| Compound | Space group | Functional | dip position in the reflection spectrum [nm] | Reflectance at the dip [%] |
|---|---|---|---|---|
| Ni3InSnS2 | R-3m | r2SCAN | 460 | 37 |
| YAg2F6 | Immm | r2SCAN | 670 | 4 |
| Sc2ZrAuN | P4/mmm | r2SCAN | 720 | 39 |
| Li2Ga | Cmcm | r2SCAN | 700 | 38 |
| MgZrNi | Cmcm | r2SCAN | 400 | 48 |
| Sr2Ag4GeSb3 | P-4m2 | r2SCAN+rVV10 | 530 | 36 |
| Nb5Pd4Au | P4/mmm | r2SCAN | 440 | 49 |
| Sr2NiPdAl4 | Amm2 | r2SCAN | 520 | 40 |